rock-salt BaSe [Fm-3m] by r2SCAN => volume of the unit cell 296.0 Å³, number of formula units Z 4
PdNi7 [P2/m, No. 10] by MEAM (force field) => volume of the unit cell 92.33 Å³, number of atoms in the cell 8, volume per atom 11.54 Å³